DFT results

Zn6S4TeSe (space group R3)
functional: PBEsol
cell volume V (hexagonal axes): 757.5 Å³
number of formula units Z: 3
volume per atom: 21.04 Å³

ZnBeF4 (space group I41/a)
functional: r2SCAN
cell volume V (24 atoms): 226.8 Å³

Ta4Ge3C (space group P-43m)
functional: PET-OMAD-S (machine-learned potential)
cell volume V: 166.3 Å³
number of formula units Z: 1

Pd2Si (space group P-62m)
functional: PBE0
cell volume V (Z = 3): 125.9 Å³

Ba3Cd2P4 (space group C2/m)
functional: PET-OMat-S (machine-learned potential)
cell volume V (Z = 2): 489.3 Å³

CsKAgScCl6 (space group F-43m)
functional: PET-OMAD-S (machine-learned potential)
cell volume V: 1081 Å³
number of atoms in the cell: 40

Al3Ge2 (space group P4/mbm)
functional: TPSS
cell volume V: 177.8 Å³
number of atoms in the cell: 10

TaVSi2As2 (space group P4mm)
functional: AM05
cell volume V: 89.02 Å³
number of formula units Z: 1